* La1 Ni2 O4 (I4₁/a, #88): DFT (r2SCAN) net magnetic moment 1.00 μB per formula unit